First-principles data

We ran GGA-PBE on ScAuGe in P63mc (+1% biaxial strain in the (0001) plane, other dimensions held) and found that its elastic strain energy is 3.096 meV/atom and its average in-plane normal stress (+ tensile, − compressive) is 2.674 GPa.
We ran GGA-PBEsol on half-Heusler titanium cobalt antimonide (+2.4% equibiaxial strain in (001)) and found that its elastic strain energy is 17.29 meV/atom and its average in-plane normal stress (+ tensile, − compressive) is 6.978 GPa.
When trigonal GeSSe in No. 156 (-1.5% axial strain in the [0001] direction) is calculated with PET-OMat-S+D3(BJ) (machine-learned potential), the elastic strain energy is 0.163 meV/atom and the uniaxial stress σ (positive in tension) is -0.317 GPa.
We ran r²SCAN on sphalerite zinc(II) selenide (-2% equibiaxial strain in (001)) and found that its elastic strain energy is 5.003 meV/atom and its average in-plane normal stress (+ tensile, − compressive) is -1.710 GPa.
We ran GGA-PBEsol on layered LCO in No. 166 (-1.5% equibiaxial strain in (0001)) and found that its elastic strain energy is 5.197 meV/atom and its average in-plane normal stress (+ tensile, − compressive) is -6.737 GPa.
When cubic cadmium telluride (+1% equibiaxial strain in (001)) is calculated with bond-order (force field), the elastic strain energy is 1.007 meV/atom and the average in-plane normal stress (+ tensile, − compressive) is 0.470 GPa.
We ran PET-OMat-S (machine-learned potential) on tetragonal Al2Co4NbTi in No. 115 (+0.5% equibiaxial strain in (001)) and found that its elastic strain energy is 0.591 meV/atom and its average in-plane normal stress (+ tensile, − compressive) is 1.465 GPa.
We ran PET-MAD-S 1.6 (machine-learned potential) on Nb3Sb in Pm-3n (-2.4% uniaxial strain along [001]) and found that its elastic strain energy is 8.689 meV/atom and its uniaxial stress σ (positive in tension) is -6.451 GPa.
When delafossite silver indium oxide (+3% equibiaxial strain in (0001)) is calculated with vdW-DF-cx, the elastic strain energy is 14.54 meV/atom and the average in-plane normal stress (+ tensile, − compressive) is 4.918 GPa.
When cubic strontium fluoride in No. 225 (+1.5% biaxial strain in (110), no Poisson relaxation) is calculated with vdW-DF-cx, the elastic strain energy is 4.001 meV/atom and the average in-plane normal stress (+ tensile, − compressive) is 2.597 GPa.
When tetragonal zirconium dioxide in No. 137 (+3% equibiaxial strain in (001)) is calculated with rigid-ion Morse (force field) (remark: doubtful), the elastic strain energy is 43.24 meV/atom and the average in-plane normal stress (+ tensile, − compressive) is 19.85 GPa.
We ran PBE+D3(BJ) on monoclinic ordered Hf0.75Zr0.25S2 in No. 12 (uniaxial strain ∥ [001]: +1.6%, transverse dimensions constant) and found that its elastic strain energy is 2.230 meV/atom and its uniaxial stress σ (positive in tension) is 2.211 GPa.
When antifluorite sodium sulphide (-1% equibiaxial strain in (001)) is calculated with PET-OMAD-S (machine-learned potential), the elastic strain energy is 0.825 meV/atom and the average in-plane normal stress (+ tensile, − compressive) is -0.593 GPa.
We ran GGA-PBEsol on Ca3PCl3 perovskite (-1.5% equibiaxial strain in (001)) and found that its elastic strain energy is 4.649 meV/atom and its average in-plane normal stress (+ tensile, − compressive) is -1.881 GPa.
When a two-dimensional crystal of ordered Sn0.5Ge0.5Sb2Te4 (uniaxially strained in-plane by +1.6%, normal to a shortest lattice vector) is calculated with GGA-PBE, the elastic strain energy is 1.294 meV/atom and the σ2D (uniaxial, tensile positive) is 1.152 N/m.
We ran GGA-PBEsol on ScGaN2 in P3m1 (+3% biaxial strain in the (0001) plane, other dimensions held) and found that its elastic strain energy is 25.08 meV/atom and its average in-plane normal stress (+ tensile, − compressive) is 9.968 GPa.
We ran r2SCAN+D3(BJ) on rocksalt sodium fluoride (+1% axial strain in the [111] direction) and found that its elastic strain energy is 0.265 meV/atom and its uniaxial stress σ (positive in tension) is 0.671 GPa.
We ran rev-vdW-DF2 on trigonal ordered Ga0.5Al0.5P in No. 156 (-2% equibiaxial strain in (0001)) and found that its elastic strain energy is 10.39 meV/atom and its average in-plane normal stress (+ tensile, − compressive) is -4.079 GPa.
We ran MACE-MPA-0 (machine-learned potential) on tetragonal ordered Ge0.75Si0.25 in No. 115 (+3% biaxial strain in (001), no Poisson relaxation) and found that its elastic strain energy is 19.95 meV/atom and its average in-plane normal stress (+ tensile, − compressive) is 4.343 GPa.
When cristobalite-type BPO4 in I-4 (+1% biaxial strain in the (110) plane) is calculated with PBEsol+D3, the elastic strain energy is 1.183 meV/atom and the average in-plane normal stress (+ tensile, − compressive) is 1.883 GPa.
We ran LDA on SnSi5 in I-4m2 (+3% biaxial strain in the (001) plane) and found that its elastic strain energy is 16.46 meV/atom and its average in-plane normal stress (+ tensile, − compressive) is 3.850 GPa.
We ran GGA-PBE on rhombohedral ordered Hg0.5Zn0.5S0.5Te0.5 in No. 160 (+1.5% axial strain in the [11-20] direction) and found that its elastic strain energy is 0.505 meV/atom and its uniaxial stress σ (positive in tension) is 0.480 GPa.
We ran PET-OMat-S (machine-learned potential) on orthorhombic CrMo2TiB4 in No. 38 (+1% equibiaxial strain in (100)) and found that its elastic strain energy is 3.284 meV/atom and its average in-plane normal stress (+ tensile, − compressive) is 5.177 GPa.
When α-copper gallium oxide (+2% biaxial strain in (0001), no Poisson relaxation) is calculated with GGA-PBEsol, the elastic strain energy is 8.036 meV/atom and the average in-plane normal stress (+ tensile, − compressive) is 6.020 GPa.
When orthorhombic sodium nitrite in No. 44 (+2.25% [010]/[100] shear strain) is calculated with r²SCAN, the elastic strain energy is 0.202 meV/atom and the shear stress is 0.209 GPa.
We ran PET-MAD-S 1.6 (machine-learned potential) on AlB2-type yttrium diboride (+0.75% equibiaxial strain in (10-10)) and found that its elastic strain energy is 1.563 meV/atom and its average in-plane normal stress (+ tensile, − compressive) is 2.651 GPa.
When monoclinic CoRu in No. 12 (uniaxial strain ∥ [010]: +2.25%, transverse dimensions constant) is calculated with MACE-MPA-0 (machine-learned potential), the elastic strain energy is 7.756 meV/atom and the uniaxial stress σ (positive in tension) is 8.684 GPa.
When trigonal ordered Mg0.5Hg0.5Se in No. 156 (uniaxial strain ∥ [1-100]: -2.25%, transverse dimensions constant) is calculated with PW91, the elastic strain energy is 3.114 meV/atom and the uniaxial stress σ (positive in tension) is -1.491 GPa.
When Al in Fm-3m (-1% uniaxial strain along [110]) is calculated with PET-MAD-S 1.6 (machine-learned potential), the elastic strain energy is 0.376 meV/atom and the uniaxial stress σ (positive in tension) is -0.838 GPa.
When B2PSb in R3m (+1.5% uniaxial strain along [0001]) is calculated with PBE+D3, the elastic strain energy is 3.033 meV/atom and the uniaxial stress σ (positive in tension) is 4.415 GPa.
When a two-dimensional crystal of SnHfSeS3 (-1% uniaxial strain along the shortest lattice vector) is calculated with CHGNet 0.3.0 (machine-learned potential), the elastic strain energy is 0.296 meV/atom and the σ2D (uniaxial, tensile positive) is -0.240 N/m.
We ran GGA-PBE on monoclinic lanthanum lutetium oxide in No. 12 (uniaxial strain ∥ [010]: +1.5%, transverse dimensions constant) and found that its elastic strain energy is 1.832 meV/atom and its uniaxial stress σ (positive in tension) is 2.911 GPa.